Ga₄In (Fmmm) by r2SCAN -> lightness in the CIE L*a*b* color space 97, colour parameter a* 0.00, b* value 0.00, colour coordinate C* (CIELAB) 0.00
Cmcm TiSi2(010) on Fd-3m LaNi2(100) by r²SCAN+rVV10 -> W_sep 3.99 J m-2, shortest film–substrate distance 2.21 Å, Φ(TiSi₂) − Φ(LaNi₂) 1.81 eV
U₂BaCs₂Se₇ (I4/mmm) by r²SCAN+rVV10 -> U 5f-band center vs. VBM (occupied states) -1.02 eV, 4p orbital population per Se atom (occupied states) 4.6, Se 4p-band center vs. VBM (occupied states) -1.87 eV
SnRb₂Cl₆ (Fm3̄m) by r²SCAN+rVV10 -> average electron effective mass 0.50 m_e
Ca4AsNSe (I4mm) by HSE06 + spin-orbit coupling -> Seebeck coefficient S of the undoped material at 900 K -284 μV K⁻¹
ZnCaBaAs₂ (Cmc2₁) by PET-OMat-S (machine-learned potential) -> B_0 41 GPa
Sr2FeZrO6 (Fm-3m) by r²SCAN+U -> mean Bader effective charge Q_B of Sr 1.64 e, mean Bader effective charge Q_B of Fe 2.00 e, mean Bader effective charge Q_B of Zr 2.58 e, mean Bader effective charge Q_B of O -1.31 e
InCdHgCuS₄ (I4̄) by r²SCAN+rVV10 -> magnetic moment per atom 0.00 μ_B/atom
Ca₂B₂O₅ (P2₁/c) by r2SCAN -> crystal density 2.79 g cm⁻³, formation energy with respect to competing phases -2 meV/atom, E_coh per atom 6.48 eV atom⁻¹ [expt.: density 2.85 g/cm³]
3R-InCuO₂, mobile holes (h⁺) by r²SCAN + spin-orbit coupling (remark: The undoped crystal's own electrons and holes change the coefficient by 10 μV/K or more up to 10¹⁹ per cm³ at 600 K and up to 10²⁰ at 900 K, and the second set's often at heavier doping and lower temperature too. Those values, of which some even have their sign reversed, hang on the gap, and on giving electrons and holes the same relaxation time. r2SCAN usually makes a gap too narrow. HSE06 gives these bands a gap of 1.68 eV) -> Seebeck coefficient (1e+18 cm⁻³ doping, 300 K) 804 μV K⁻¹, Seebeck coefficient (1e+19 cm⁻³ doping, 300 K) 606 μV K⁻¹, Seebeck coefficient (1e+20 cm⁻³ doping, 300 K) 408 μV K⁻¹, Seebeck coefficient (1e+21 cm⁻³ doping, 300 K) 211 μV K⁻¹
Rh₄Ni (Immm) by r²SCAN + spin-orbit coupling -> magnetization due to electron spin 0.30 T
FeCuBaF₆ (P2₁2₁2₁) by r²SCAN+U -> formation energy -2.86 eV atom⁻¹
Al₄PdTi₃ (P4/mmm) by r2SCAN -> Ti 3d contribution to N(E_F) in states per eV per Ti atom 1.17, Pd 4d contribution to N(E_F) in states per eV per Pd atom 0.18, Al 3p contribution to N(E_F) in states per eV per Al atom 0.22
PdSe₆I₂ (P1̄) by r²SCAN+rVV10 -> 4d orbital population per Pd atom (occupied states) 9.0, Pd 4d-band center vs. VBM (occupied states) -2.52 eV, 4p orbital population per Se atom (occupied states) 4.0, Se 4p-band center vs. VBM (occupied states) -3.37 eV, 5p orbital population per I atom (occupied states) 5.3, I 5p-band center vs. VBM (occupied states) -2.05 eV
ZrRb₃Se₃ (C2/m) by r²SCAN+rVV10 -> calculated direct band gap 0.63 eV
In₇Te₁₀ (R32) by r²SCAN+rVV10 -> largest principal value of the r2SCAN BTE lattice thermal conductivity tensor at 300 K 0.68 W/mK